Computed values

Q: What does Stillinger-Weber (force field) give for Cd2SSe (P-4m2) ([001] axis strained uniaxially by +1%)?
A: The E_strain is 0.617 meV per atom and the uniaxial stress σ (positive in tension) is 0.758 GPa.

Q: What does PBEsol give for RuIrAgMo (P3m1)?
A: The elastic Debye temperature θD is 353.6 K.

Q: What does PBEsol give for AlB2-type HfB2 (P6/mmm)?
A: The ρλ along the c-axis is 24.54 10⁻¹⁶ Ω m².

Task: estimate the r2SCAN+rVV10 result for K2PdAs2 (Cmcm).
Answer: static dielectric constant ε0 11.5

Task: estimate the PBE result for NiAgRh2 (I4/mmm).
Answer: magnetic moment per atom 0.39 μB per atom

Q: What does PBEsol give for Zr2Ge (I4/mcm)?
A: The mass density is 7.26 g/cm³ and the electronic density of states at the Fermi level N(EF) is 0.49 per eV per atom.

Task: estimate the PBE result for V3Sn (Pm-3n) (same cell size and shape as Nb3Sn).
Answer: computed Eg 0.00 eV
Experiment gives unstrained V3Sn (A15, Pm-3n) a band gap of 0 eV (a metal, no gap).

Task: estimate the PBEsol result for GaAlSb2 (P-4m2).
Answer: elastic Debye temperature θD 268.4 K